Simulation summary

crystal, space group, method, remark, result
Ge3C, P3m1, GFN1-xTB (tight binding), -, unit cell volume 147.1 Å³; number of formula units Z 2
IF5, Cmc2_1, rev-vdW-DF2, -, volume of the unit cell (Z = 4) 385.5 Å³; volume per atom 16.06 Å³
antifluorite Na2Se, -, PBEsol+D3(BJ), -, unit cell volume (Z = 4) 295.4 Å³
Zr6RuTe2, P-62m, DFT-r2SCAN, -, volume of the conventional unit cell (9 atoms) 195.2 Å³
PbZnSeTe, P3m1, MACE-MPA-0 (machine-learned potential), -, cell volume (4 atoms) 135.9 Å³
TaN, I41md, DFT-r2SCAN, -, unit-cell volume 86.58 Å³; number of formula units Z 4; volume per atom 10.82 Å³
Bi2InO4Br, P4/mmm, DFT-r2SCAN, -, unit-cell volume (8 atoms) 135.2 Å³
KRb3SeTe, R3m, MACE-MPA-0 (machine-learned potential), -, volume of the unit cell (hexagonal axes) 856.0 Å³; number of formula units Z 3; volume per atom 47.56 Å³
ScZrZn, P4/nmm, HISS, -, unit-cell volume (Z = 2) 125.2 Å³
Co3RhPt12, P4/mmm, DFT-r2SCAN, -, unit cell volume (16 atoms) 233.9 Å³
CdSiCl6, R-3, DFT-PBEsol, -, unit-cell volume (hexagonal axes) 519.6 Å³; number of atoms in the cell 24; volume per atom 21.65 Å³
K2LaLuS4, C2/m, DFT-PBE, -, cell volume (Z = 2) 435.7 Å³
AlGa7PAs7, Cm, DFT-PBE, -, conventional cell volume 746.6 Å³; number of formula units Z 2; volume per atom 23.33 Å³
ZrNiAl, P-62m, DFT-PBEsol, -, unit-cell volume 140.2 Å³; number of formula units Z 3; volume per atom 15.58 Å³
LaNiCuGa2, P4/nmm, DFT-r2SCAN, -, conventional cell volume 178.7 Å³; number of formula units Z 2
CuHgZnAlS4, I-4, r2SCAN+rVV10, -, unit cell volume 321.6 Å³; number of formula units Z 2
ordered PtTe0.25Se0.75, P3m1, vdW-DF3-opt2, -, unit-cell volume 170.1 Å³; number of atoms in the cell 8
Sc2TiN3, P-3m1, DFT-r2SCAN, -, unit cell volume 64.24 Å³; number of atoms in the cell 6
Ti5Si, R32, TM, -, volume of the unit cell (hexagonal axes) 289.1 Å³; number of formula units Z 3
Ge, -, DFT-PBE, -, volume of the conventional unit cell (8 atoms) 192.5 Å³
Ni8Ga, I4/mmm, PET-OMat-S (machine-learned potential), -, volume of the conventional unit cell 198.6 Å³; number of formula units Z 2
CaGdMg2, Fm-3m, DFT-PBE, -, cell volume (16 atoms) 474.4 Å³; volume per atom 29.65 Å³
La2ZnSi, Fm-3m, BLYP, -, unit cell volume 442.7 Å³; number of formula units Z 4
CaLaCoGa, F-43m, mBEEF, not the ground state, conventional cell volume 395.1 Å³; number of formula units Z 4
Al2CS, I-42d, WC, -, unit-cell volume (Z = 4) 243.7 Å³
Cd3S2Te, P3m1, CHGNet 0.3.0 (machine-learned potential), -, unit cell volume (Z = 1) 175.0 Å³
Hf6MoSb2, P-62m, DFT-r2SCAN, -, volume of the conventional unit cell 191.9 Å³; number of formula units Z 1
AlPbO3, P-31m, DFT (LDA), -, unit-cell volume (10 atoms) 140.9 Å³; volume per atom 14.09 Å³
ordered Sn1.5Ge2.5C, Imm2, PET-OMAD-S (machine-learned potential), -, unit cell volume (20 atoms) 417.4 Å³; volume per atom 20.87 Å³
NiSnBi, R-3m, rVV10, -, "cell volume (hexagonal axes, Z = 6) 434.3 Å³"
Sr4Ir2Cd3In, Cm, DFT-r2SCAN, -, cell volume V (20 atoms) 571.5 Å³; volume per atom 28.57 Å³
baryte-type CsMnO4, -, DFT-HSE06, -, cell volume (24 atoms) 489.4 Å³